Formula & Space group & System & Theory & Remark & Result \\
\hline
Fe2Co(102) surface & I4/mmm, no. 139 & - & r²SCAN & - & work function 4.5 eV \\
Mg3Pd12Sn & P4/mmm & - & r²SCAN & - & shear modulus 43.8 GPa; Young's modulus 120 GPa; Poisson ratio 0.37; density 9.89 g/cm³; hydrostatic bulk modulus 149 GPa; universal anisotropy index 1.8 \\
scheelite SrWO4 & I41/a, no. 88 & - & HSE06 & - & theoretical band gap 6.0 eV \\
Rb2Y2Te3Se & P3m1, no. 156 & - & r²SCAN+rVV10 & - & nearest neighbours (Y–Se) 2.93 Å; nearest neighbours (Y–Te) 3.08 Å; nearest neighbours (Rb–Se) 3.46 Å; nearest neighbours (Rb–Te) 3.59 Å \\
RbCeP2S6 & P21/c, no. 14 & - & r²SCAN+rVV10 & - & mean Bader basin volume (Rb) 27.4 Å³; mean Bader basin volume (Ce) 20.2 Å³; mean Bader basin volume (P) 10.6 Å³; mean Bader basin volume (S) 29.6 Å³ \\
Ta8Pd & I4/mmm, no. 139 & - & r²SCAN & - & formation energy -0.1 eV per atom \\
Fe6Zn2Ga & C2/m, no. 12 & - & r²SCAN & - & plasma frequency 5.29 eV; rms Fermi velocity 5.14 ×10⁵ m/s; resistivity times mean free path 11.7 ×10⁻¹⁶ Ω m²; lowest plasma frequency 4.72 eV; highest plasma frequency 5.78 eV; resistivity times mean free path along best axis 10.5 ×10⁻¹⁶ Ω m² \\
CrS2 & Pa-3, no. 205 & - & PBEsol+DMFT & - & largest lasting moment of a d shell in the paramagnet 2.621 μB; largest instantaneous moment of a d shell 2.991 μB \\
SrGeV2O8 & C2/m, no. 12 & - & r²SCAN & - & quadrupole coupling size (Ge) 3.99 MHz; highest NQR line (Ge) 0.665 MHz; field gradient Vzz (V) 1.28 ×10²¹ V/m²; field gradient's asymmetry (V) 0.16; quadrupole coupling size (V) 1.61 MHz; highest NQR line (V) 0.344 MHz \\
KAm(NH2)4 & C2/c, no. 15 & - & r²SCAN & - & mean Bader basin volume (K) 21.1 Å³; mean Bader basin volume (Am) 19.6 Å³; mean Bader basin volume (N) 19.4 Å³; mean Bader basin volume (H) 5.5 Å³ \\
double perovskite Sr2SmSbO6(10-1) surface & - & terminated by O over O and O & r²SCAN & 4f levels left out & filled surface states above valence top 0.46 eV; empty surface states below conduction bottom 1.21 eV; tensile surface stress averaged over directions 1.5 N/m \\
Ca2Fe7O11 & C2/m & - & r²SCAN+U & - & electron density of states mass 4.8 m_e; effective density of conduction states at 300 K 2.7e+20 per cm³; distance to the next conduction band of its spin 0.00 eV; hole mass 5.1 m_e; hole density of states mass 10 m_e; effective density of valence states at 300 K 8.2e+20 per cm³ \\